Crystal, Space group, Functional, Calculated band-gap energy [eV]
trigonal Ca6N3I2Cl, "P-3m1, No. 164", r2SCAN, 2.70
cubic AlZnRhTi, "F-43m, No. 216", HSE06, 0.21